Computed values

With r2SCAN+U, we obtain for NASICON-type MnO24P6Ti4 (absolute temperature 300 K) a frequency at 50% cumulative lattice thermal conductivity for 100 nm grains of 96 1/cm and a frequency at 90% cumulative lattice thermal conductivity for 100 nm grains of 354 1/cm.
With r2SCAN, we obtain for Cu2O8Ru3 [C2/m, monoclinic] (remark: may be too low, without LO-TO splitting) a highest phonon frequency ω_max of 725 1/cm.